r2SCAN shifted to the HSE06 gap predicts that barium magnesium fluoride (BaMgF4) [Cmc21] has a refractive index at 589 nm for light polarized along a of 1.49, a n (E ∥ b, λ = 589 nm) of 1.48 and a refractive index along the c axis at 589 nm of 1.49. Experiment gives it a refractive index of 1.4674 (single crystal, greatest principal value) and a refractive index of 1.467 (at 532 nm, along c).
r²SCAN gives LaPt4Cu [P-6m2] a formation energy from the elements of -0.78 eV atom⁻¹.
PET-OMAD-S+D3(BJ) (machine-learned potential) gives Ta2O5 [Pbam] (-2% uniaxial strain along [100]) a strain energy of 0.377 meV atom⁻¹ and a stress along the uniaxial loading direction (positive for tension) of -0.382 GPa.
rVV10 gives C7H4BrNSe [P21] a conduction-band effective mass of 1.82 m_e.
r²SCAN gives Sc2Rh5CuB2 [P4/mbm] a principal EFG component V_zz at the Sc site of -2.06 ×10²¹ V/m², an electric field gradient asymmetry η at the scandium nucleus of 0.90, a modulus of the scandium nuclear quadrupole coupling e²Qq/h of 10.9 MHz, a highest zero-field quadrupole resonance frequency of the Sc nuclei of 2.14 MHz, a principal EFG component V_zz at the Cu site of 0.99 ×10²¹ V/m² and an electric field gradient asymmetry η at the copper nucleus of 0.00.
r2SCAN+SOC predicts that ordered In0.25Al0.75Te [P63mc] (remark: The undoped crystal's own electrons and holes change the coefficient by 10 μV/K or more up to 10¹⁸ per cm³ at 900 K, and the second set's often at heavier doping and lower temperature too. Those values hang on the gap, and on giving electrons and holes the same relaxation time. r2SCAN usually makes a gap too narrow. HSE06 gives these bands a gap of 1.27 eV) has an undoped thermopower at 900 K with ∇T along a of -371 uV/K.
r²SCAN gives amorphous Fe58B21Co16Zr5 (remark: a learned potential made the glass) a mass density (ρ) of 7.45 g/cc.
r2SCAN+rVV10 gives MnTeS [P3m1] a plasma frequency ω_p of 3.35 eV, a v_F,rms of 5.09 ×10⁵ m/s, an interconnect figure of merit ρλ of 24.0 ×10⁻¹⁶ Ω m², a lowest Drude plasma frequency of 2.87 eV, a maximum plasma energy ħω_p of 3.57 eV and a figure of merit ρλ along the optimal transport axis of 22.1 ×10⁻¹⁶ Ω m².
r²SCAN gives PdNb2O6 [C2/c] (remark: without LO-TO splitting) a top zone-centre optical mode of 894 1/cm.
r2SCAN+rVV10 gives BaCuBi2 [P4/nmm] a DOS(E_F) (with SOC) of 0.58 per eV per atom.
r2SCAN+rVV10 predicts that Ge31MoTe8Se24 [Cm] has a calculated density of 5.64 g/cc, a decomposition energy (negative if stable) of 104 meV atom⁻¹, a cohesion energy of 3.50 eV atom⁻¹ and a Fermi-level density of states of 0.08 per eV per atom.
r²SCAN predicts that In2Nb3Cl9 [C2/m] has an energy above the hull (EAH) of 0.0 meV atom⁻¹, a cohesion energy of 3.96 eV atom⁻¹ and a calculated density of 3.74 g/cc.
r²SCAN predicts that alpha-zirconium monosilicide (temp. 600 K) has a phonon frequency below which 50% of the heat is carried of 96 1/cm and a phonon frequency below which 90% of the heat is carried of 152 1/cm.
r²SCAN gives Sr2LaF7 [P3m1] a ⟨q_Bader⟩(Sr) of 1.73 e, a ⟨q_Bader⟩(La) of 2.39 e and a ⟨q_Bader⟩(F) of -0.84 e.
r²SCAN gives TiAl3 [I4/mmm] (at 600 K) a Λ_median of heat-carrying phonons of 13 nm, a median phonon group velocity (heat-carrying modes) of 3.6 km s⁻¹ and a thermal-conductivity-weighted median phonon lifetime of 4.0 ps.
r²SCAN predicts that HfCo2B2 [I4/mmm] has an interband contribution to ε_2 at 0.5 eV of 25, an interband contribution to ε_2 at 0.75 eV of 18, an interband contribution to ε_2 at 1 eV of 17, an interband contribution to ε_2 at 1.25 eV of 20, an interband contribution to ε_2 at 1.5 eV of 20 and an interband contribution to ε_2 at 2 eV of 25.